Simulation summary

Crystal & Space group & Case & Functional & Remark & Result \\
\hline
Pm-3m ScAl3(100) on Pm-3m YAg(100) & - & - & r2SCAN+rVV10 & - & ideal work of separation (W_sep) 2.56 J/m²; closest atomic contact across the interface 2.84 angstrom; interfacial contact potential 1.02 eV \\
monoclinic Li3Ti2V2O8 & C2/m & - & HSE06 hybrid DFT & - & calculated direct gap E_g^dir 1.26 eV \\
HfTi2Pd9 & P4/mmm & - & r2SCAN meta-GGA & - & formation energy per atom -0.72 eV atom⁻¹ \\
orthorhombic Rb2P3 & Fmmm & - & r2SCAN+rVV10 & - & calculated E_g 0.95 eV \\
Li8GeO3N2 & I-4m2 & - & HSE06 hybrid DFT & - & calculated direct gap E_g^dir 4.06 eV \\
orthorhombic TaMoW2B2 & Cmmm & - & BEEF-vdW & doubtful: it includes the strain energy of another functional's geometry & formation energy per atom -0.38 eV atom⁻¹ \\
orthorhombic IrV3O8 & Pmmm & - & Meep, on r2SCAN+U & - & polarization extinction ratio (PER) of the wire grid at 365 nm 15.2 dB; transmittance of the wire-grid polariser at a wavelength of 365 nm 73 % \\
SiO2 & C2221 & Al on Si's site & r2SCAN with HSE06 band edges & further charges may be stable & E(-/0) - E_VBM 2.74 eV; E_CBM - E(-/0) 4.75 eV \\
rhombohedral La2NiTiO6 & R-3 & - & r2SCAN+U & - & ρ_calc 6.59 g/cm³ \\
rhombohedral CsRhS2 & R-3m & - & r2SCAN meta-GGA & - & average volume per atom 22.4 Å³ per atom \\
orthorhombic elemental nitrogen (N) & Immm & under 1.5 GPa & DFT-LDA & doubtful: it relaxed to a cell whose proportions differ from the given one's by over 8% & hole effective mass m_h* harmonically averaged over directions 3.446 m_e \\
triclinic C11H16Cl2N2OPdS & P-1 & - & r2SCAN+rVV10 & - & H–C nearest-neighbor distance 1.08 angstrom; N–C nearest-neighbor distance 1.32 angstrom; C–O nearest-neighbor distance 1.42 angstrom; C–S nearest-neighbor distance 1.81 angstrom; N–Pd nearest-neighbor distance 2.11 angstrom; Pd–Cl nearest-neighbor distance 2.32 angstrom \\
hexagonal TaFeB4 & P6/mmm & - & r2SCAN meta-GGA & - & ρ_calc 9.07 g/cm³ \\
LaZnPO & P4/nmm & at 600 K & r2SCAN meta-GGA & - & median speed of the phonons responsible for heat conduction along the hardest heat-flow direction 2.0 km s⁻¹; median relaxation time of heat-carrying phonons along the lowest-κ direction 19 ps \\
rhombohedral NaCd2Zn2P3 & R-3m & - & r2SCAN meta-GGA & - & √⟨u_c²⟩ of Na at 298 K 0.131 angstrom; rms thermal displacement of Na atoms normal to the c axis at 298 K 0.145 angstrom; √⟨u_c²⟩ of Cd at 298 K 0.119 angstrom; rms thermal displacement of Cd atoms normal to the c axis at 298 K 0.130 angstrom; √⟨u_c²⟩ of Zn at 298 K 0.139 angstrom; rms thermal displacement of Zn atoms normal to the c axis at 298 K 0.099 angstrom \\
Ru3Co2Ni2 & Cm & (010) surface, 5.1 Å film & HSE06 hybrid DFT & doubtful: it includes the strain energy of another functional's geometry & surface formation energy 2.26 J/m² \\